First-principles data

perovskite KUO₃ by PBEsol+U -> unit-cell volume (5 atoms) 79.79 Å³
Y₂C₃N₆ (space group C2/m, monoclinic) by vdW-DF-C09 -> conventional cell volume 274.4 Å³, number of formula units Z 2, volume per atom 12.47 Å³
Sn5Ge3 (space group P-43m) by GFN1-xTB (tight binding) -> unit-cell volume 236.8 Å³, number of formula units Z 1
TiMoP2 (space group P-6m2) by r2SCAN -> unit cell volume 59.16 Å³, number of atoms in the cell 4
Y₂Ni₃InGe₄ (space group P4̄m2, tetragonal) by r2SCAN+rVV10 -> unit cell volume (10 atoms) 169.4 Å³, volume per atom 16.94 Å³
Fe2Li6CuAg (space group Cm) by PBEsol -> unit cell volume 282.3 Å³, number of formula units Z 2
Rb₂NaGaSb₂ (space group Ibam, orthorhombic) by r2SCAN+rVV10 -> conventional cell volume 818.2 Å³, number of atoms in the cell 24
LuCmO₃ (space group R3̄, rhombohedral) by r2SCAN -> volume of the unit cell (hexagonal axes) 444.9 Å³, number of atoms in the cell 30, volume per atom 14.83 Å³
CH₅N₇O₃ (space group C2/c, monoclinic) by r2SCAN+rVV10 -> unit cell volume (Z = 8) 1169 Å³
ZrTiS₄ (space group P3̄m1, trigonal) by r2SCAN+D3(BJ)-ATM -> cell volume 126.8 Å³, number of formula units Z 1, volume per atom 21.14 Å³
pyrite-type ReN₂ by r2SCAN -> unit cell volume 119.2 Å³, number of atoms in the cell 12
CaAl₂O₄ (space group P6₃22, hexagonal) by PBEsol -> cell volume (Z = 2) 185.7 Å³